Computed values

Q: What does GFN1-xTB (tight binding) give for SiSn (space group P63mc)?
A: The conventional cell volume (4 atoms) is 110.0 Å³.

Q: What does GFN1-xTB (tight binding) give for tetragonal Nb$_8$Ru (space group #139)?
A: The conventional cell volume is 330.1 Å³ and the number of formula units Z is 2.

Q: What does rev-vdW-DF2 give for triclinic OSe$_{47}$Si$_{24}$ (space group #1)?
A: The conventional cell volume is 1990 Å³ and the number of formula units Z is 1.

Q: What does r²SCAN give for monoclinic B$_4$BaBeO$_8$ (space group #4)?
A: The conventional cell volume (Z = 2) is 252.3 Å³.

Q: What does r²SCAN+D3(BJ) give for rhombohedral Sb$_2$Te$_3$ (antimony(III) telluride) (space group #166)?
A: The conventional cell volume (hexagonal axes, 15 atoms) is 490.2 Å³.

Q: What does MACE-MPA-0 (machine-learned potential) give for hexagonal MgZn$_5$ (space group #187)?
A: The conventional cell volume (6 atoms) is 97.59 Å³.

Q: What does MS-B86bl give for Fe3Al (space group Fm-3m)?
A: The conventional cell volume is 189.1 Å³ and the number of atoms in the cell is 16.

Q: What does r²SCAN give for orthorhombic CuLiN$_4$P$_2$ (space group #17)?
A: The conventional cell volume (16 atoms) is 150.6 Å³.

Q: What does r²SCAN+U give for cubic F$_6$NiPd (space group #225)?
A: The conventional cell volume (Z = 4) is 468.5 Å³ and the volume per atom is 14.64 Å³.

Q: What does r²SCAN give for monoclinic AgGaSn (space group #8)?
A: The conventional cell volume is 246.2 Å³, the number of formula units Z is 4 and the volume per atom is 20.52 Å³.

Q: What does r²SCAN give for CsBiMoSe5 (space group P1)?
A: The conventional cell volume (Z = 8) is 2070 Å³ and the volume per atom is 32.35 Å³.

Q: What does PBEsol+D3 give for 4H-tin disulfide (remark: doubtful: it relaxed to a cell whose proportions differ from the given one's by over 8%)?
A: The conventional cell volume is 130.9 Å³, the number of formula units Z is 2 and the volume per atom is 21.81 Å³.